Calculated properties

monoclinic In3MgSn (P21/c); DFT (r2SCAN); density of states at the Fermi level with spin-orbit coupling: 0.40 per eV per atom
tetragonal LiS2Y (I41/amd); optB88-vdW; average volume per atom: 20 Å³ per atom
trigonal Cl2SiTb2 (P-3m1), Zr incorporated on the Tb sublattice; r2SCAN+rVV10 with HSE06 band edges (remark: 4f levels left out); donor level (+/0) above Ev: 0.18 eV; donor ionization energy (+/0): 0.01 eV
hexagonal AsC2CdNb4 (P-6m2); DFT-PBEsol; formation enthalpy: -0.6 eV/atom
2H-WS2 (P63/mmc), O on S's site next to interstitial H; DFT (r2SCAN); pairing energy for O_S[0] + H_i[+] ⇌ (O_S–H_i)[+] (energy released on pairing): 0.71 eV; pairing energy for O_S[0] + H_i[0] ⇌ (O_S–H_i)[0] (energy released on pairing): 0.57 eV
orthorhombic La2MgTe5Y (Cmc21); r2SCAN+rVV10; density of states at the Fermi level with spin-orbit coupling: 0.32 per eV per atom
monoclinic Cu2HgSeSiTe3 (Cm); r2SCAN+rVV10; density of states at the Fermi level with spin-orbit coupling: 0.002 per eV per atom
CaCu2ZnGa (Imm2); DFT (r2SCAN); 3d orbital population per Cu atom (occupied states): 9.8; occupied Cu 3d band center relative to the Fermi level: -3.09 eV; 3d orbital population per Zn atom (occupied states): 10; occupied Zn 3d band center relative to the Fermi level: -7.44 eV; 4s orbital population per Ga atom (occupied states): 1.6; occupied Ga 4s band center relative to the Fermi level: -6.47 eV
monoclinic Cl2Cs2F4Ti (C2/m), under biaxial strain of +1.6% in the (001) plane; DFT-PBEsol; lowest Γ-point phonon frequency excluding acoustic modes (imaginary reported as negative): 41.00 cm^-1; average ε∞: 2.368; orientationally averaged refractive index in the long-wavelength limit: 1.539
BaCa2S3 (Immm); DFT (r2SCAN); average ε∞: 4.544; orientationally averaged refractive index in the long-wavelength limit: 2.132
wurtz-kesterite copper zinc silicon sulfide; DFT (r2SCAN); electron effective mass along a direction 5° from [100]: 0.23 mₑ; electron mass 5° off the ab-plane normal: 0.25 mₑ; electron effective mass me* along the b direction: 0.28 mₑ
cubic As3BiO6 (P4332); hybrid DFT (HSE06); theoretical energy band gap: 4.4 eV
cubic Bi12O20Sn (I23), Cr incorporated on the Sn sublattice; the study of a defect (r2SCAN, against HSE06's band edges); defect formation enthalpy at mid-gap EF under the growth conditions most favourable to the defect: -1.25 eV
rhombohedral As4Ga4SZn (R3m); DFT (r2SCAN); ε_elec from r2SCAN: 9.98
theta-aluminum oxide, Mg–H defect pair (Mg_Al–H_i); hybrid DFT (HSE06); donor level (+/0) above Ev: 0.16 eV; donor ionization energy (+/0): 6.41 eV; transition level (0/2-) above Ev: 4.97 eV; transition level (0/2-) below Ec: 1.60 eV
BaSrSnSe4 (Ama2); r2SCAN+rVV10 (remark: has imaginary modes); min. phonon freq. (imag. as negative): -28 cm^-1; maximum phonon frequency: 256 cm^-1; maximum ωLO(Γ): 256 cm^-1